We ran rVV10 on Se_{O} in H4CdCN2OCl2 (P-1) (1 in 4) and found that its mean nearest-neighbor distance dNN of the dopant site is 1.901 Å and its per-atom volume change ΔV/V0 is 4.770 %.